{"compound": "Ba3Tb8C4Cl14", "space_group": "P-3", "method": "r2SCAN+rVV10", "volume [A^3/atom]": 26.5}
{"compound": "trigonal AlGa₂P₃", "space_group": "P3m1", "method": "DFT (LDA)", "volume [A^3/atom]": 20.1}
{"compound": "Li2PdAu", "space_group": "I4/mmm", "method": "DFT-r2SCAN", "volume [A^3/atom]": 14.1}
{"compound": "monoclinic PtCo₂O₅", "space_group": "C2/c", "method": "r2SCAN+U", "net spin moment [Bohr magnetons per atom]": 0.00}
{"compound": "rhombohedral OsLiO₃", "space_group": "R32", "method": "DFT-r2SCAN", "formation energy [eV/atom]": -1.47}
{"compound": "cubic AlP", "system": "-1% biaxial strain in the (001) plane", "method": "rSCAN", "calculated E_gap [eV]": 1.83, "experiment": "unstrained AlP (F-43m): band gap = 2.45 eV (300 K)"}
{"compound": "hexagonal Sn₆Fe₆Gd", "space_group": "P6/mmm", "method": "DFT-r2SCAN", "net spin moment [Bohr magnetons per atom]": 0.58}
{"compound": "rhombohedral BiBa₂Cl", "space_group": "R3̄m", "method": "r2SCAN+rVV10", "volume [A^3/atom]": 39.5}